Computed values

r2SCAN shifted to the HSE06 gap run on NaGaH₃ (space group P2₁/c) finished: long-wavelength limit of the optical refractive index n∞ = 1.81, ε∞ = 3.28, RI at 589 nm = 1.87, long-wavelength birefringence = 0.078, birefringence (λ = 589 nm) = 0.097, Abbe value = 18
PET-OMAD-S (machine-learned potential) run on Cd₃HgSTe₃ (space group R3m) finished: C44 = 11.52 GPa, Poisson's ratio (Hill) = 0.362, vL (polycrystal) = 3.131 km s⁻¹, polycrystalline transverse sound velocity = 1.457 km s⁻¹, θD from the mean sound velocity = 154.2 K
DFT-r2SCAN run on Mn2CoPtN (space group P4/mmm) finished: Mn 3d PDOS at EF (states/eV/Mn atom) = 0.25, Co 3d PDOS at EF (states/eV/Co atom) = 0.79, Pt 5d PDOS at EF (states/eV/Pt atom) = 0.16, N 2p PDOS at EF (states/eV/N atom) = 0.10
PET-OMat-S+D3(BJ) (machine-learned potential) run on AlGaN₂ (space group P3m1) finished: Voigt–Reuss–Hill shear modulus = 117.5 GPa, aggregate Young's modulus Y (VRH) = 292.3 GPa, C11 = 366.9 GPa, C12 = 123.4 GPa, C13 = 87.10 GPa, C33 = 381.3 GPa
r2SCAN with HSE06 band edges run on CdZnS2 (space group Pna21), interstitial S finished: photoluminescence linewidth at 300 K for recombination of a conduction-band electron with the defect in charge state +1 = 0.36 eV
PBEsol+D3(BJ) run on InGa₄P₄As (space group R3m) finished: calculated smallest direct gap = 0.978 eV
DFT-HSE06 run on TiV₂Mo (space group F-43m), (110) surface plane, 8.6 Å thick layer finished: electronic density of states near the Fermi level (within about 0.2 eV) = 0.994 states/eV per atom
r2SCAN+rVV10 run on Sr2AgAu3Sb4 (space group P-4m2) finished: mean Bader effective charge QB of Sr = 1.47 e, mean Bader effective charge QB of Ag = -0.13 e, mean Bader effective charge QB of Au = -0.81 e, mean Bader effective charge QB of Sb = -0.09 e